DFT results

Task: estimate the r2SCAN+U result for rutile F₂Ni [P4₂/mnm, tetragonal].
Answer: % change in a per 1% change in cell volume 0.39 and linear strain along c (%) per 1% increase in volume 0.22

Task: estimate the DFT (r2SCAN) result for AgMg₂Zn₂ [C2/c, monoclinic].
Answer: product of resistivity and electron mean free path along the least favourable axis 13.8 ×10⁻¹⁶ Ω m²

Task: estimate the DFT (r2SCAN) result for Al₄Ni₁₅Sb [P4/mmm, tetragonal].
Answer: atomic volume 11 A^3/atom

Task: estimate the DFT (r2SCAN) result for Cu₂MgO₄ [R3m, rhombohedral] (remark: may be too low, without LO-TO splitting).
Answer: maximum phonon frequency 671 cm⁻¹

Task: estimate the DFT (r2SCAN) result for Cu4O(SeO3)3 [P-1].
Answer: elastic constant C11 71.2 GPa, elastic constant C12 21.3 GPa, elastic constant C13 16.0 GPa, elastic constant C22 70.1 GPa, elastic constant C23 31.0 GPa and elastic constant C33 75.5 GPa

Q: What does r2SCAN+rVV10 give for the TbZn (110)/PtSn₂ (111) interface?
A: The work of separation W_sep is 2.05 J m⁻², the closest atomic contact across the interface is 2.61 Å and the work function of the film minus that of the substrate is -0.651 eV.

Task: estimate the r2SCAN+rVV10 result for CaIn2SnTe4 [P2/m] (at 300 K) (remark: metallic, and in good metals electrons carry most of the heat; the lattice part leaves out scattering by electrons, so may be too high).
Answer: phononic part of the thermal conductivity for heat flow along the crystallographic a axis 1.4 W/m-K, lattice thermal conductivity along the b axis 1.4 W/m-K and c-axis phonon thermal conductivity kph 1.4 W/m-K

Task: estimate the r2SCAN + spin-orbit coupling result for Sr2CaMoO6 [Fm-3m].
Answer: valence-band ΔSO 0.018 eV, valence-band spin-splitting energy 0.00 meV, valence-band linear Rashba/Dresselhaus spin-splitting coefficient 0.00 eV Å, CB spin splitting 0.00 meV and CB spin-splitting coefficient α 0.00 eV Å